Simulation summary

monoclinic Ga<sub>2</sub>O<sub>3</sub>(100) on cubic CsPbBr<sub>3</sub>(100) by r²SCAN+rVV10 with HSE06 band edges -> valence offset (film less substrate) -2.91 eV